DFT results

When tetragonal Mo-W compound MoW₂ [I4/mmm] (same cell size and shape as NbW₂) is calculated with LDA+SOC, the average DOS within approximately ±0.2 eV of the Fermi level is 0.515 states/eV per atom and the average electron speed at the Fermi level is 6.837 10⁵ m/s.

We ran PBE on hcp Lu (P = 4 GPa) and found that its average DOS within approximately ±0.2 eV of the Fermi level is 1.607 states/eV per atom.

We ran PBEsol on Si4C3Ge [Amm2] (+2.4% uniaxial strain along [010]) and found that its average DOS within approximately ±0.2 eV of the Fermi level is 0.109 states/eV per atom, its ΔE vs. the undeformed cell is 4.373 meV atom⁻¹ and its tension-positive uniaxial stress is 5.041 GPa.

When B2 MgLa [Pm-3m] is calculated with r2SCAN, the average DOS within approximately ±0.2 eV of the Fermi level is 1.012 states/eV per atom, the average electron speed at the Fermi level is 3.497 10⁵ m/s, the direction-averaged ωp is 3.559 eV and the directionally averaged resistivity–mean free path product is 16.10 10⁻¹⁶ Ω m².

We ran r2SCAN on B2 AgMg [Pm3̄m] and found that its average DOS within approximately ±0.2 eV of the Fermi level is 0.269 states/eV per atom, its average electron speed at the Fermi level is 13.25 10⁵ m/s, its direction-averaged ωp is 8.603 eV and its directionally averaged resistivity–mean free path product is 9.324 10⁻¹⁶ Ω m².

When cubic Laves phase W₂Hf (-0.5% [111] uniaxial strain) is calculated with PBE, the average DOS within approximately ±0.2 eV of the Fermi level is 0.436 states/eV per atom, the ΔE vs. the undeformed cell is 0.389 meV atom⁻¹ and the tension-positive uniaxial stress is -1.351 GPa.

We ran rSCAN on HfCo2Si2 [I4/mmm] and found that its average DOS within approximately ±0.2 eV of the Fermi level is 0.442 states/eV per atom.

We ran LDA on TaW5 [P2/m] and found that its average DOS within approximately ±0.2 eV of the Fermi level is 0.378 states/eV per atom.

When NiAs-type SnPt [P6₃/mmc] is calculated with PBE, the average DOS within approximately ±0.2 eV of the Fermi level is 0.364 states/eV per atom and the average electron speed at the Fermi level is 9.714 10⁵ m/s.

When trigonal SrZn₂Sb₂ (strontium zinc antimonide) [P3̄m1] ((0001) plane strained biaxially by +1.5%) is calculated with PBE+D3(BJ) (remark: doubtful), the average DOS within approximately ±0.2 eV of the Fermi level is 0.046 states/eV per atom.

We ran LDA on hexagonal VB₂ and found that its average DOS within approximately ±0.2 eV of the Fermi level is 0.384 states/eV per atom and its average electron speed at the Fermi level is 5.162 10⁵ m/s.

We ran PBE on cubic Hf₄CN₃ [Pm3̄m] and found that its average DOS within approximately ±0.2 eV of the Fermi level is 0.263 states/eV per atom.